1. Ca-Zr-Pt-Ag compound Ca<sub>4</sub>ZrPt<sub>2</sub>Ag<sub>2</sub> (I4/mmm, No. 139), wavelength: 633, thickness: 10: PBEsol minimum principal-axis plasma energy ħω_p,min 2.79 eV, E<sub>p</sub>,mid/E<sub>p</sub>,max of the three principal plasma energies 1, reflectivity R(λ = 633 nm) 63 %, −Re(ε)/Im(ε) at a wavelength of 633 nm 0.84, L* value 79, a* (+ red, − green) 4
2. B<sub>2</sub>SiTc<sub>5</sub> (I4/mcm, No. 140), wavelength: 633, thickness: 10: PBEsol minimum principal-axis plasma energy ħω_p,min 3.14 eV, E<sub>p</sub>,mid/E<sub>p</sub>,max of the three principal plasma energies 0.89, reflectivity R(λ = 633 nm) 61 %, −Re(ε)/Im(ε) at a wavelength of 633 nm 0.26, L* value 81, a* (+ red, − green) 0.00
3. C14 Laves phase BaNa<sub>2</sub>, wavelength: 633, thickness: 10: r2SCAN minimum principal-axis plasma energy ħω_p,min 1.90 eV, E<sub>p</sub>,mid/E<sub>p</sub>,max of the three principal plasma energies 1, reflectivity R(λ = 633 nm) 76 %, −Re(ε)/Im(ε) at a wavelength of 633 nm 1.98, L* value 89, a* (+ red, − green) -3
4. Ru-Ga-Al compound Ru<sub>2</sub>GaAl<sub>2</sub> (I4/mmm, No. 139), wavelength: 633, thickness: 10: r2SCAN minimum principal-axis plasma energy ħω_p,min 2.43 eV, E<sub>p</sub>,mid/E<sub>p</sub>,max of the three principal plasma energies 1, spectral width of the transparent region above the lowest plasmon frequency 0.00 eV, reflectivity R(λ = 633 nm) 43 %, −Re(ε)/Im(ε) at a wavelength of 633 nm 0.00, L* value 71
5. BC<sub>57</sub>CdNa<sub>7</sub> (P1, No. 1): r2SCAN minimum principal-axis plasma energy ħω_p,min 0.68 eV, E<sub>p</sub>,mid/E<sub>p</sub>,max of the three principal plasma energies 0.90
6. dysprosium scandium sulfide Dy<sub>3</sub>Sc<sub>2</sub>S<sub>6</sub> (C2/m, No. 12): r2SCAN minimum principal-axis plasma energy ħω_p,min 3.82 eV, planar-surface α<sub>s</sub> 52 %, light transmittance τ<sub>v</sub> of a layer of thickness 200 nm under daylight illumination 6 %, E<sub>p</sub>,mid/E<sub>p</sub>,max of the three principal plasma energies 0.88
7. PbBiPo (P4/nmm), wavelength: 250, thickness: 10: r2SCAN minimum principal-axis plasma energy ħω_p,min 4.73 eV, E<sub>p</sub>,mid/E<sub>p</sub>,max of the three principal plasma energies 0.60, reflectivity R(λ = 250 nm) 47 %, −Re(ε)/Im(ε) at a wavelength of 250 nm 0.91, L* value 89, a* (+ red, − green) 3
8. Zr-Ir-Sn compound ZrIrSn (P-62m, No. 189), wavelength: 633, thickness: 10: r²SCAN+rVV10 minimum principal-axis plasma energy ħω_p,min 0.82 eV, reflectivity R(λ = 633 nm) 48 %, −Re(ε)/Im(ε) at a wavelength of 633 nm 0.00, L* value 76, a* (+ red, − green) 0.00, b* -2
9. NbS<sub>2</sub>Sb (R-3m, No. 166), wavelength: 633, thickness: 10: r2SCAN minimum principal-axis plasma energy ħω_p,min 2.93 eV, reflectivity R(λ = 633 nm) 69 %, −Re(ε)/Im(ε) at a wavelength of 633 nm 0.89, L* value 84, a* (+ red, − green) 0.00, b* 6
10. Li-Ga compound LiGa<sub>3</sub> (I4/mmm, No. 139), wavelength: 250, thickness: 10: PBE minimum principal-axis plasma energy ħω_p,min 6.53 eV, lowest plasmon energy 13.11 eV, L* value 95, hyperbolic bandwidth 0.00 eV
11. hexagonal CsTaTe3 (P63/mmc), wavelength: 633, thickness: 10: r2SCAN minimum principal-axis plasma energy ħω_p,min 0.97 eV, reflectivity R(λ = 633 nm) 35 %, −Re(ε)/Im(ε) at a wavelength of 633 nm 0.00, L* value 61, a* (+ red, − green) 7, b* 11
12. lithium silver hydride Li<sub>4</sub>AgH<sub>3</sub> (I4mm, No. 107): r2SCAN minimum principal-axis plasma energy ħω_p,min 1.85 eV, planar-surface α<sub>s</sub> 55 %, E<sub>p</sub>,mid/E<sub>p</sub>,max of the three principal plasma energies 1
13. potassium sodium nickel nitride KNa<sub>2</sub>Ni<sub>2</sub>N<sub>2</sub> (Immm, No. 71): r²SCAN+rVV10 minimum principal-axis plasma energy ħω_p,min 0.82 eV, planar-surface α<sub>s</sub> 60 %, −Re(ε)/Im(ε) at a wavelength of 633 nm 0.75, reflectivity R(λ = 633 nm) 40 %, light transmittance τ<sub>v</sub> of a layer of thickness 10 nm under daylight illumination 88 %, polarization contrast in reflectance at 633 nm 80 points
14. Y-Mo-Sn compound Y<sub>2</sub>Mo<sub>3</sub>Sn<sub>4</sub> (Immm, No. 71), wavelength: 250, thickness: 10: r2SCAN minimum principal-axis plasma energy ħω_p,min 0.94 eV, E<sub>p</sub>,mid/E<sub>p</sub>,max of the three principal plasma energies 0.80
15. Ba<sub>3</sub>Ge<sub>3</sub>H<sub>2</sub> (C2/m, No. 12), wavelength: 633, thickness: 10: r²SCAN+rVV10 minimum principal-axis plasma energy ħω_p,min 0.17 eV, spectral width of the transparent region above the lowest plasmon frequency 0.00 eV, reflectivity R(λ = 633 nm) 29 %, −Re(ε)/Im(ε) at a wavelength of 633 nm 0.00, L* value 64, a* (+ red, − green) -2
16. scandium aluminum boride ScAlB<sub>4</sub> (P6/mmm, No. 191), wavelength: 555, thickness: 10: PBEsol minimum principal-axis plasma energy ħω_p,min 4.99 eV, E<sub>p</sub>,mid/E<sub>p</sub>,max of the three principal plasma energies 0.71, spectral width of the transparent region above the lowest plasmon frequency 0.00 eV, reflectivity R(λ = 555 nm) 27 %, −Re(ε)/Im(ε) at a wavelength of 555 nm 0.00, L* value 60
17. AcSeTe (P4/nmm, No. 129): r2SCAN minimum principal-axis plasma energy ħω_p,min 0.65 eV, planar-surface α<sub>s</sub> 48 %, reflectivity R(λ = 633 nm) 60 %, −Re(ε)/Im(ε) at a wavelength of 633 nm 0.00, polarization contrast in reflectance at 633 nm 51 points
18. Pd-Zn-Al compound Pd<sub>4</sub>ZnAl<sub>3</sub> (Im-3m, No. 229), wavelength: 633, thickness: 10: PBEsol minimum principal-axis plasma energy ħω_p,min 7.78 eV, reflectivity R(λ = 633 nm) 78 %, −Re(ε)/Im(ε) at a wavelength of 633 nm 2.50, L* value 78, a* (+ red, − green) 13, b* 38
19. TiBCl (P-3m1), wavelength: 633, thickness: 10: PBEsol minimum principal-axis plasma energy ħω_p,min 0.27 eV, reflectivity R(λ = 633 nm) 30 %, −Re(ε)/Im(ε) at a wavelength of 633 nm 0.00, L* value 65, a* (+ red, − green) -3, b* 5
20. silver iridium sulfide AgIr<sub>2</sub>S<sub>4</sub> (P2/m, No. 10): r2SCAN minimum principal-axis plasma energy ħω_p,min 1.21 eV, planar-surface α<sub>s</sub> 72 %, light transmittance τ<sub>v</sub> of a layer of thickness 200 nm under daylight illumination 8 %, E<sub>p</sub>,mid/E<sub>p</sub>,max of the three principal plasma energies 0.85
21. lead zirconium chloride PbZrCl<sub>2</sub> (P-6m2, No. 187): r²SCAN+rVV10 minimum principal-axis plasma energy ħω_p,min 0.51 eV, planar-surface α<sub>s</sub> 50 %, −Re(ε)/Im(ε) at a wavelength of 1550 nm 5.74, reflectivity R(λ = 1550 nm) 71 %, polarization contrast in reflectance at 1550 nm 74 points
22. lithium copper phosphide Li<sub>18</sub>Cu<sub>12</sub>P<sub>13</sub> (R3, No. 146), wavelength: 633, thickness: 10: r2SCAN minimum principal-axis plasma energy ħω_p,min 3.22 eV, E<sub>p</sub>,mid/E<sub>p</sub>,max of the three principal plasma energies 1, spectral width of the transparent region above the lowest plasmon frequency 0.64 eV, reflectivity R(λ = 633 nm) 57 %, −Re(ε)/Im(ε) at a wavelength of 633 nm 1.48, L* value 46
23. Ca-Pd-Al compound CaPd<sub>2</sub>Al<sub>2</sub> (I4/mmm, No. 139), wavelength: 633, thickness: 10: PBEsol minimum principal-axis plasma energy ħω_p,min 4.16 eV, E<sub>p</sub>,mid/E<sub>p</sub>,max of the three principal plasma energies 1, reflectivity R(λ = 633 nm) 84 %, −Re(ε)/Im(ε) at a wavelength of 633 nm 2.38, L* value 91, a* (+ red, − green) -5
24. barium palladium telluride BaPd<sub>2</sub>Te<sub>2</sub> (I4/mmm, No. 139), wavelength: 633, thickness: 10: PBE minimum principal-axis plasma energy ħω_p,min 3.55 eV, spectral width of the transparent region above the lowest plasmon frequency 0.00 eV, reflectivity R(λ = 633 nm) 32 %, −Re(ε)/Im(ε) at a wavelength of 633 nm 0.00, L* value 64, a* (+ red, − green) -1
25. Ba-Mg-Cd compound BaMg<sub>4</sub>Cd<sub>4</sub> (I4/mmm, No. 139), wavelength: 800, thickness: 10: PBEsol minimum principal-axis plasma energy ħω_p,min 4.44 eV, reflectivity R(λ = 800 nm) 79 %, −Re(ε)/Im(ε) at a wavelength of 800 nm 1.11, L* value 89, a* (+ red, − green) 0.00, b* 2
26. potassium copper phosphide KCuP (P6<sub>3</sub>/mmc, No. 194): r²SCAN+rVV10 minimum principal-axis plasma energy ħω_p,min 0.24 eV, planar-surface α<sub>s</sub> 48 %, −Re(ε)/Im(ε) at a wavelength of 633 nm 3.21, reflectivity R(λ = 633 nm) 66 %
27. BaAlSiBi (I4/mmm), wavelength: 555, thickness: 10: r2SCAN minimum principal-axis plasma energy ħω_p,min 0.81 eV, E<sub>p</sub>,mid/E<sub>p</sub>,max of the three principal plasma energies 1, reflectivity R(λ = 555 nm) 38 %, −Re(ε)/Im(ε) at a wavelength of 555 nm 0.00, L* value 69, a* (+ red, − green) 1
28. magnesium tantalum nitride MgTaN<sub>2</sub> (P6<sub>3</sub>/mmc, No. 194): r2SCAN minimum principal-axis plasma energy ħω_p,min 2.31 eV, planar-surface α<sub>s</sub> 73 %, light transmittance τ<sub>v</sub> of a layer of thickness 200 nm under daylight illumination 16 %, E<sub>p</sub>,mid/E<sub>p</sub>,max of the three principal plasma energies 1
29. Sr2AgO3 (Immm): r²SCAN+rVV10 minimum principal-axis plasma energy ħω_p,min 0.16 eV, planar-surface α<sub>s</sub> 67 %, −Re(ε)/Im(ε) at a wavelength of 633 nm 0.00, reflectivity R(λ = 633 nm) 38 %
30. scandium magnesium tin carbide Sc<sub>2</sub>Mg<sub>5</sub>Sn<sub>2</sub>C (R-3m, No. 166), wavelength: 532, thickness: 10: PBEsol minimum principal-axis plasma energy ħω_p,min 1.18 eV, reflectivity R(λ = 532 nm) 81 %, −Re(ε)/Im(ε) at a wavelength of 532 nm 1.82, L* value 93, a* (+ red, − green) -1, b* 5
31. L12 AlCu<sub>3</sub>: r2SCAN minimum principal-axis plasma energy ħω_p,min 9.02 eV
32. Li2BaBi2 (I4/mmm): r²SCAN+rVV10 minimum principal-axis plasma energy ħω_p,min 1.25 eV, planar-surface α<sub>s</sub> 49 %